crystal & space group & case & theory & remark & result \\
\hline
Al4 Ni1 Pt1 Ru2 & P4mm & - & HSEsol & - & mean atomic volume 12.9 Å³ per atom \\
As1 B3 P1 Sb1 & P3m1 & -1.6% [0001] uniaxial strain & MACE-MPA-0 (machine-learned potential) & - & mean atomic volume 14.6 Å³ per atom \\
chalcopyrite ZnGeAs2 & I-42d & Ge_Zn center & DD-RSH-CAM & - & ε(2+/1+) − E_v 0.87 eV; E_c − ε(2+/1+) 0.31 eV; ε(1+/0) − E_v 1.08 eV; E_c − ε(1+/0) 0.09 eV \\
Ca1 O3 Ru1 & Cmcm & - & r2SCAN and HSE06 & - & strongest infrared line wavenumber 474 1/cm; integrated molar absorption coefficient of the strongest IR band 1579 km/mol; IR intensity summed over all modes 5929 km/mol; highest infrared-active longitudinal optical mode frequency 788 1/cm \\
Ag3 Co1 La2 Si4 & C222 & - & DFT (PBEsol) & not the ground state & E_f -0.54 eV per atom \\
Ir1 Sc3 & Immm & - & r2SCAN meta-GGA & - & density of states at the Fermi level with spin-orbit coupling 0.84 per eV per atom; cohesive energy with SOC 5.20 eV per atom \\
Np3 Pu1 Rb4 S8 & R-3m & - & r2SCAN+rVV10 & - & distance to the convex hull 0.0 meV/atom; cohesive energy 4.84 eV per atom; calculated density 5.64 g/cm3; ΔH_f (incl. SOC) -1.894 eV per atom \\
C12H7N2O7Pr & Cc & - & r2SCAN+rVV10 & - & elastic tensor component C44 12.9 GPa; elastic tensor component C55 18.3 GPa; elastic tensor component C66 16.5 GPa; elastic tensor component C15 21.0 GPa; elastic tensor component C25 -0.6 GPa; elastic tensor component C35 2.2 GPa \\
B5Bi2As2Sb & R3m & +2% biaxial strain in the (0001) plane & DFT (PBEsol) & - & softest optical mode frequency at q = 0 (negative if unstable) 49.67 1/cm \\
Ag1 Ba2 Ga1 Se5 & Cmc21 & - & r2SCAN+rVV10 & - & number of electrons in occupied 4d states per Ag atom 9.9; centroid of the occupied Ag 4d PDOS (E_VBM = 0) -4.10 eV; number of electrons in occupied 5p states per Ba atom 6.0; centroid of the occupied Ba 5p PDOS (E_VBM = 0) -13.29 eV; number of electrons in occupied 4s states per Ga atom 1.1; centroid of the occupied Ga 4s PDOS (E_VBM = 0) -7.84 eV \\
Ga1 In1 O4 Zn1 & P2/m & diffusion of interstitial gold, ordered crystalline, singly positive & r2SCAN meta-GGA & r2SCAN's barrier changed by +0.31 eV from the smaller supercell to the larger, so it may not be converged in the cell's size & E_m along [0 1 0] 1.08 eV; two-dimensional migration barrier ΔE_m in the (0 0 1) plane (upper limit) 1.32 eV; upper-bound migration barrier for 3D percolation 2.78 eV \\
Ca1 Fe2 O4 & Pnma & (001) slab, terminated by O over O and Ca, from the bulk band edges & r2SCAN+U & - & surface ionization energy 5.82 eV \\